Simulation summary

Within DFT-r2SCAN, Fe3PtAs8 (No. 10) is found to have a N(EF) including spin-orbit coupling of 0.19 per eV per atom.